DFT results

When ordered HgSe₀.₅Te₀.₅ (P-4m2) (P-4m2 order with 67% unlike pairs) is calculated with DFT (PBEsol), the total energy with respect to the P-4m2 configuration with 33% unlike-atom pairs is 2.892 meV/atom.